Q: What does r2SCAN+rVV10 give for Na₂Ga₂Te₃S [No. 5]?
A: The unit cell volume is 476.5 Å³, the number of formula units Z is 2 and the volume per atom is 29.78 Å³.

Q: What does OFR2 give for TaTiN [No. 164]?
A: The volume of the conventional unit cell is 76.31 Å³, the number of atoms in the cell is 6 and the volume per atom is 12.72 Å³.